Computed values

Compound; Symmetry; Functional; Remark; top zone-centre optical mode [cm⁻¹]
Hf(SO4)2·4H2O; #70; r2SCAN+rVV10; without LO-TO splitting; 3464